revTPSS predicts that tetragonal LaCuSn₃ (I4mm) has a near-Fermi-level density of states (DOS, window half-width ≈ 0.2 eV) of 0.460 states/eV per atom.

WC gives Ta3Ni (Pm-3n) a near-Fermi-level density of states (DOS, window half-width ≈ 0.2 eV) of 0.982 states/eV per atom.

HSE12s+SOC predicts that Sr2Ir (Fm-3m) has a near-Fermi-level density of states (DOS, window half-width ≈ 0.2 eV) of 0.864 states/eV per atom and a Fermi-surface average of v_F of 3.738 10⁵ m/s.

r2SCAN+rVV10 gives monoclinic Zr₂CoGa (P2₁/m) a near-Fermi-level density of states (DOS, window half-width ≈ 0.2 eV) of 0.700 states/eV per atom.

PBEsol gives cubic CaAg₂In (Fm3̄m) a near-Fermi-level density of states (DOS, window half-width ≈ 0.2 eV) of 0.432 states/eV per atom and a Fermi-surface average of v_F of 8.137 10⁵ m/s.

LDA predicts that a (10-10) film of Mg5Bi (about 8 Å thick ({11-20} on the underlying hexagonal axes)) has a near-Fermi-level density of states (DOS, window half-width ≈ 0.2 eV) of 0.435 states/eV per atom.

vdW-DF-cx predicts that monoclinic CrV₃P₄ (Pm) has a near-Fermi-level density of states (DOS, window half-width ≈ 0.2 eV) of 0.536 states/eV per atom.

rMS-RPBEl predicts that monoclinic La₃B₂C₂N₂ (C2/m) ((100) in-plane biaxial strain of -0.5%) has a near-Fermi-level density of states (DOS, window half-width ≈ 0.2 eV) of 0.220 states/eV per atom.

HSE06 predicts that WAsBi (I4/mmm) (on the lattice of WSbBi) has a near-Fermi-level density of states (DOS, window half-width ≈ 0.2 eV) of 0.514 states/eV per atom.

PBEsol gives a (100)-oriented orthorhombic KNi₂Sb₂P₂ surface (Immm) (6.3 Å thick film) a near-Fermi-level density of states (DOS, window half-width ≈ 0.2 eV) of 0.585 states/eV per atom.

SCAN gives tetragonal In₂GaPBi₂ (I4̄m2) (shear strain of +1.2% between the [001] and [110] directions) a near-Fermi-level density of states (DOS, window half-width ≈ 0.2 eV) of 0.077 states/eV per atom.

vdW-DF-cx gives rhombohedral LaCuO₃ ((0001) in-plane biaxial strain of +0.5%) a near-Fermi-level density of states (DOS, window half-width ≈ 0.2 eV) of 0.283 states/eV per atom, a total energy per atom referenced to zero strain of 0.526 meV/atom and a ⟨σ_∥⟩ (tension positive) of 1.328 GPa.

r2SCAN+rVV10 gives rhombohedral AgInGe₂O₆ (R3) a near-Fermi-level density of states (DOS, window half-width ≈ 0.2 eV) of 0.160 states/eV per atom.

MS-B86bl gives tetragonal AgCu₂AsSe₄ (P4̄2m) (remark: doubtful: it relaxed to a cell whose proportions differ from the given one's by over 8%) a near-Fermi-level density of states (DOS, window half-width ≈ 0.2 eV) of 0.546 states/eV per atom.

r2SCAN gives a (112̄0)-oriented rhombohedral Sc₅C surface (R3̄m) (8.1 Å thick film) a near-Fermi-level density of states (DOS, window half-width ≈ 0.2 eV) of 1.339 states/eV per atom.

revTPSS gives Sc2TiNbGe2 (P-4m2) (+3% biaxial strain in the (001) plane) a near-Fermi-level density of states (DOS, window half-width ≈ 0.2 eV) of 0.703 states/eV per atom.

r2SCAN+SOC gives orthorhombic Ti₄MoGeSi₂ (Imm2) a near-Fermi-level density of states (DOS, window half-width ≈ 0.2 eV) of 0.583 states/eV per atom.

HSE06 predicts that monoclinic LiScTaCoCu₂Al₃ (Pm) has a near-Fermi-level density of states (DOS, window half-width ≈ 0.2 eV) of 0.456 states/eV per atom.

HSE06 predicts that rhombohedral NbSi₃C₄ (R3m) has a near-Fermi-level density of states (DOS, window half-width ≈ 0.2 eV) of 0.295 states/eV per atom.

HSE06 gives a sheet of MnTe2 (P-3m1) (1 layer) a near-Fermi-level density of states (DOS, window half-width ≈ 0.2 eV) of 0.341 states/eV per atom, a spin polarization around the Fermi energy of 73.12 % and a largest single-site spin moment (m_max) of 3.975 μB.

revTPSS predicts that Heusler MnCo2Ti (Fm-3m) (on the lattice of MnCo2Sn) (remark: doubtful) has a near-Fermi-level density of states (DOS, window half-width ≈ 0.2 eV) of 0.470 states/eV per atom, a Fermi-surface average of v_F of 3.362 10⁵ m/s, a spin polarization around the Fermi energy of 70.15 % and a largest single-site spin moment (m_max) of 3.234 μB.

r2SCAN+D3(BJ) gives a sheet of tolbachite (CuCl2) (C2/m) (2 layers) (remark: doubtful) a near-Fermi-level density of states (DOS, window half-width ≈ 0.2 eV) of 0.555 states/eV per atom and a spin polarization around the Fermi energy of -0.49 %.

BLYP gives a (110)-oriented tetragonal Pt₃Ag₅ surface (P4/mmm) (9.9 Å thick film) a near-Fermi-level density of states (DOS, window half-width ≈ 0.2 eV) of 0.663 states/eV per atom.

vdW-DF-cx gives orthorhombic Au₂In (Cmc2₁) a near-Fermi-level density of states (DOS, window half-width ≈ 0.2 eV) of 0.287 states/eV per atom.

PBEsol+D3 gives monoclinic CuAgPb₂N₂O₂ (Pm) a near-Fermi-level density of states (DOS, window half-width ≈ 0.2 eV) of 0.205 states/eV per atom.

r2SCAN predicts that SrAuLiSi2 (I-4m2) has a near-Fermi-level density of states (DOS, window half-width ≈ 0.2 eV) of 0.323 states/eV per atom, an intraband plasma frequency ω_p (isotropic average) of 4.782 eV, a ħω_p,ab of 4.459 eV, a c-axis unscreened plasma energy of 5.368 eV, an orientationally averaged ρλ figure of merit of 16.01 10⁻¹⁶ Ω m² and a basal-plane ρλ of 18.00 10⁻¹⁶ Ω m².

r2SCAN predicts that tetragonal Nb₃MoRu₂ (P4/mmm) (+0.75% uniaxial deformation along [001]) (remark: doubtful: the k-mesh, or the interpolation on it, may be too coarse) has a near-Fermi-level density of states (DOS, window half-width ≈ 0.2 eV) of 0.714 states/eV per atom.

HSE06 predicts that AlCoRuNi (Pmmm) has a near-Fermi-level density of states (DOS, window half-width ≈ 0.2 eV) of 0.186 states/eV per atom, a spin polarization around the Fermi energy of 0.97 % and a largest single-site spin moment (m_max) of 2.511 μB.

r2SCAN+SOC predicts that tetragonal Ti₄CoPd (P4/mmm) has a near-Fermi-level density of states (DOS, window half-width ≈ 0.2 eV) of 0.665 states/eV per atom, a largest single-site spin moment (m_max) of 1.222 μB and a maximum absolute m_orb over all atomic sites of 0.037 μB.

v2-sregTM gives B2 TiRu (Pm3̄m) (+0.75% uniaxial deformation along [111]) a near-Fermi-level density of states (DOS, window half-width ≈ 0.2 eV) of 0.244 states/eV per atom and a Fermi-surface average of v_F of 7.143 10⁵ m/s.

PBEsol predicts that Bi-IV (Cmce) (+1.5% uniaxial strain along [001]) has a near-Fermi-level density of states (DOS, window half-width ≈ 0.2 eV) of 0.572 states/eV per atom and a uniaxial stress σ (positive in tension) of 0.825 GPa.

r2SCAN gives Mg2ZrCu (I4/mmm) a near-Fermi-level density of states (DOS, window half-width ≈ 0.2 eV) of 0.449 states/eV per atom.